BaGe2P2 (P42mc), Ba vacancy, site 2a at 0 0 0, in the growth that favours it most | r2SCAN with HSE06 band edges | formation energy with Fermi level in mid gap: 0.75 eV
monoclinic PdGeSeS2 (C2/m), F at the S position (FS), most favourable growth environment for this defect, position 4i, (x, y, z) = (0.13, 0, 0.96) | r2SCAN+rVV10 with HSE06 band edges | formation energy with Fermi level in mid gap: 1.36 eV